{"formula": "hexagonal aluminum platinum gallium silicide Al4Pt2GaSi", "sg": "P-6m2", "xc": "HSE06", "formation enthalpy [eV atom⁻¹]": -0.41}
{"formula": "hexagonal ytterbium magnesium hydride Yb4Mg3H14", "sg": "P-62m", "case": "mobile electrons", "xc": "HSE06 + spin-orbit coupling", "600 K Seebeck coefficient when doped to 1e+18 carriers per cubic centimeter [μV/K]": -681, "600 K Seebeck coefficient when doped to 1e+19 carriers per cubic centimeter [μV/K]": -482, "600 K Seebeck coefficient when doped to 1e+20 carriers per cubic centimeter [μV/K]": -286, "600 K Seebeck coefficient when doped to 1e+21 carriers per cubic centimeter [μV/K]": -106}
{"formula": "tetragonal ordered CuIn0.5Al0.5Te2", "sg": "I-4", "case": "In_{Cu} defect, site 2c at 0 0.5 0.25", "xc": "r²SCAN+rVV10 with HSE06 band edges", "remark": "further charges may be stable", "(2+/0) level relative to the valence band maximum [eV]": 0.86, "(2+/0) level's depth below the conduction band minimum [eV]": 0.69, "(0/2-) level relative to the valence band maximum [eV]": 1.54, "(0/2-) level's depth below the conduction band minimum [eV]": 0.00}
{"formula": "MoNi12Al3", "sg": "P4/mmm", "xc": "r2SCAN", "magnetic moment per atom [μB/atom]": 0.07}